First-principles data

Se [Pm-3m] | rev-vdW-DF2 | cell volume V 22.84 Å³ | number of atoms in the cell 1
hexagonal Mo3Pt2 [P6_3/mmc] | PBEsol | cell volume V (10 atoms) 177.2 Å³
tetragonal ZrTiO4 (zirconium titanate) [P-4m2] | PBEsol+U | cell volume V (6 atoms) 62.85 Å³
orthorhombic Ir2SnSi [Pmmn] | r2SCAN | cell volume V 134.2 Å³ | number of formula units Z 2 | volume per atom 16.77 Å³
B1 calcium sulfide | r2SCAN | cell volume V (8 atoms) 184.6 Å³
monoclinic Ba8P4SO [C2/m] | SG4 | cell volume V 930.1 Å³ | number of atoms in the cell 28
TiVAl6 [P4/mmm] | r2SCAN+SOC | cell volume V (Z = 1) 120.3 Å³
LuTaPtZn [P4mm] | r2SCAN | cell volume V (Z = 1) 72.81 Å³
monoclinic RuFeIr3 [C2/m] | PET-OMat-S (machine-learned potential) | cell volume V (20 atoms) 276.6 Å³
tetragonal BaCuVSe4 [I-4] | r2SCAN+rVV10 | cell volume V (Z = 2) 349.0 Å³
Sc2AlAs3 [P-6m2] | optB88-vdW | cell volume V 123.7 Å³ | number of atoms in the cell 6
Ca2P2O7 [C2/m] | HSE06 | cell volume V 289.1 Å³ | number of formula units Z 2
monoclinic SrAl4S7 [C2/c] | SevenNet-l3i5 (machine-learned potential) | cell volume V (48 atoms) 1189 Å³
AuSbS2 [P-1] | OFR2 | cell volume V (Z = 2) 205.4 Å³ | volume per atom 25.68 Å³
cubic Nb3Co [Pm-3n] | r2SCAN | cell volume V 130.2 Å³ | number of formula units Z 2
monoclinic Sc5Ag [Cm] | r2SCAN | cell volume V 278.9 Å³ | number of formula units Z 2 | volume per atom 23.24 Å³